Calculations on Ir6MoTa (space group P-6m2) with DFT-r2SCAN yield an energy above the convex hull of 2 meV/atom, a crystal binding energy relative to isolated atoms of 7.59 eV/atom, a density of states at the Fermi level of 0.44 per eV per atom, a Sommerfeld parameter γ from the bare DOS at EF of 8.32 mJ/(mol K²), a theoretical density of 20.34 g/cm3 and a SOC-corrected formation energy of -0.549 eV/atom.